Computed values

* Y2CuSe (Cmcm): r²SCAN+rVV10 unit cell volume 364.2 Å³, number of formula units Z 4